| formula | symmetry | case | theory | calculated band-gap energy [eV] | experimental value |
|---|---|---|---|---|---|
| normal spinel magnesium aluminate | - | -4.5% biaxial strain in the (001) plane, other dimensions held | TPSS | 6.19 | - |
| Li₃AlGeO₅ | C2/c | - | HSE | 5.50 | - |
| α-V2O5 | Pmmn | (010) surface, 17.5 Å film | PW91 | 1.03 | bulk V2O5 (orthorhombic, Pmmn): band gap 2.24 eV (semiconducting state, below transition temperature) |
| HfO2 | P42/nmc | -1.5% uniaxial strain along [100] | HSE06@PBE | 6.39 | unstrained HfO2 (phase not stated): band gap 6.0 eV |
| HfZrV₂Si₄ | Pmm2 | at 10 GPa | GGA-PBE | 0.00 | - |
| Rb₂ZnGeO₄ | Pc | - | GW (G₀W₀@r2SCAN) | 5.74 | - |
| BaCaTi2O6 | P4/mmm | - | GGA-PBEsol | 1.83 | - |
| zinc germanium nitride | R3̄m | - | GGA-PBEsol | 0.76 | ZnGeN2 (Pna21): band gap 3.4 eV (photoluminescence) |